First-principles data

LiTiPtGa [F-43m] by PBEsol => frequency of the lowest Γ-point optical mode (negative values denote imaginary frequencies) 177.3 cm^-1, mean electronic dielectric constant ε∞ 20.19, n_avg (long-wavelength limit, mean over directions) 4.493, birefringence n∥ − n⊥ relative to the optic axis 0.000
CsAuS2 [P4/mbm] by PBEsol => frequency of the lowest Γ-point optical mode (negative values denote imaginary frequencies) 24.01 cm^-1, mean electronic dielectric constant ε∞ 6.221, lattice thermal conductivity at 300 K, averaged over x, y and z 3.549 W/(m K), lattice thermal conductivity perpendicular to the c axis at 300 K 0.916 W/(m K), c-axis κ_lat at 300 K 8.815 W/(m K), directionally averaged lattice thermal conductivity at 300 K without isotope scattering 3.576 W/(m K)
IrAg2CuAl4 [P3m1], uniaxially strained by -0.8% along [11-20] by PET-MAD-S 1.6 (machine-learned potential) => frequency of the lowest Γ-point optical mode (negative values denote imaginary frequencies) 44.51 cm^-1
Mo3Ta5 [P4/mmm] by PET-OMat-S (machine-learned potential) => frequency of the lowest Γ-point optical mode (negative values denote imaginary frequencies) 39.93 cm^-1